Calculated properties

With r2SCAN+rVV10, we obtain for monoclinic Ag1 K1 Pu1 Se2 Te1 in P2_1/m a centroid of the occupied Pu 5f PDOS (EF = 0) of -1.50 eV, a 5s orbital population per Te atom (occupied states) of 1.8, a centroid of the occupied Te 5s PDOS (EF = 0) of -10.70 eV, a 5p orbital population per Te atom (occupied states) of 4.5, a centroid of the occupied Te 5p PDOS (EF = 0) of -1.95 eV and a 4p orbital population per Se atom (occupied states) of 4.6.